First-principles data

Task: estimate the r²SCAN+rVV10 result for cubic Cu3S3Sb (#198).
Answer: cell volume 579.6 Å³, number of formula units Z 4 and volume per atom 20.70 Å³

Q: What does r2SCAN give for tetragonal AgAsCu2Te4 (#121)?
A: The unit cell volume is 447.8 Å³, the number of atoms in the cell is 16 and the volume per atom is 27.99 Å³.

Q: What does r²SCAN+D3(BJ) give for orthorhombic HfIn2O5 (#63)?
A: The unit cell volume (Z = 4) is 454.1 Å³.

Task: estimate the MACE-MPA-0 (machine-learned potential) result for tetragonal AuPdV (#107).
Answer: unit-cell volume (6 atoms) 93.41 Å³

Q: What does r²SCAN+rVV10 give for KNaNp2Br8 (P-1)?
A: The unit-cell volume is 423.4 Å³ and the number of atoms in the cell is 12.

Q: What does r2SCAN give for TbCoGe (Pnma)?
A: The cell volume (12 atoms) is 213.7 Å³.

Q: What does PET-OMat-S (machine-learned potential) give for cubic BaPRb (#216)?
A: The unit-cell volume is 479.3 Å³, the number of atoms in the cell is 12 and the volume per atom is 39.94 Å³.

Task: estimate the MACE-MPA-0 (machine-learned potential) result for cubic Co4LuNb (#216).
Answer: cell volume 331.6 Å³, number of atoms in the cell 24 and volume per atom 13.82 Å³

Task: estimate the PBE result for MnRhSi (P-62m).
Answer: unit cell volume (Z = 3) 124.6 Å³

Q: What does PBEsol give for triclinic CsH2N (#1)?
A: The conventional cell volume (Z = 1) is 73.88 Å³.

Q: What does r2SCAN give for tetragonal Co4Ge7Mn4 (#139)?
A: The unit-cell volume is 819.0 Å³ and the number of atoms in the cell is 60.

Q: What does r2SCAN give for tetragonal CoNaNb4Sc2 (#129)?
A: The volume of the unit cell (16 atoms) is 325.8 Å³ and the volume per atom is 20.36 Å³.

Q: What does MACE-MPA-0 (machine-learned potential) give for AuAg9InSn (Pm)?
A: The volume of the conventional unit cell is 225.8 Å³ and the number of formula units Z is 1.

Q: What does r2SCAN give for Re6IrB3 (P63mc)?
A: The cell volume (Z = 2) is 238.0 Å³.

Q: What does r2SCAN give for NiPt4Al5 (P4/mmm)?
A: The volume of the unit cell is 138.9 Å³, the number of formula units Z is 1 and the volume per atom is 13.89 Å³.

Q: What does HSEsol give for tetragonal NbPd6Sb (#123)?
A: The cell volume V (Z = 1) is 121.7 Å³ and the volume per atom is 15.21 Å³.